Calculated properties

Task: estimate the Boltzmann equation in r2SCAN+U result for CuLuO₂ [R3̄m] (temperature: 300).
Answer: r2SCAN+U direction-averaged lattice thermal conductivity κ_L at room temperature 22.1 W m-1 K-1, minimum over directions of the lattice thermal conductivity κ_l at room temperature from Boltzmann transport using r2SCAN with a Hubbard U correction 20.71 W m-1 K-1, ratio of κ_ph along the most conductive direction to that along the least conductive (300 K, Boltzmann equation, r²SCAN+U) 1.20, mean phonon Γ/ω at room temperature (r2SCAN+U BTE) 1.40 % and relative contribution of phonon coherences to the lattice thermal conductivity at room temperature (BTE, r2SCAN+U) 0.00 %

Q: What does Boltzmann equation in r2SCAN+U give for Ta₃TiCu₃O₁₁ [R3̄c] (temperature: 300)?
A: The r2SCAN+U direction-averaged lattice thermal conductivity κ_L at room temperature is 1.58 W m-1 K-1, the minimum over directions of the lattice thermal conductivity κ_l at room temperature from Boltzmann transport using r2SCAN with a Hubbard U correction is 1.52 W m-1 K-1, the ratio of κ_ph along the most conductive direction to that along the least conductive (300 K, Boltzmann equation, r²SCAN+U) is 1.11, the mean fractional phonon linewidth ⟨Γ/ω⟩ at room temperature from r²SCAN+U is 7.0 % and the relative contribution of phonon coherences to the lattice thermal conductivity at room temperature (BTE, r2SCAN+U) is 49.06 %.